Calculations on AgNiCu2 (space group Pmm2) with r²SCAN+rVV10 yield a volume of 13 Å³/atom.